DFT results

Ca1 I4 Yb1 (space group C2/m, #12) by r2SCAN with spin–orbit coupling => valence spin splitting 0.00 meV, valence spin splitting coefficient α 0.00 eV Å, conduction spin splitting 0.00 meV, conduction spin splitting coefficient α 0.00 eV Å
Au4 La3 Si4 (space group Immm, #71) by r²SCAN (remark: metallic, and in good metals electrons carry most of the heat) => electronic thermal conductivity by Wiedemann Franz at 300 K 14 W/(m K), bulk over shear modulus 1.88, longitudinal sound speed 4.41 km/s, transverse sound speed 2.46 km/s, mean sound speed 2.74 km/s, Debye temperature 293 K, minimum lattice thermal conductivity 0.67 W/(m K)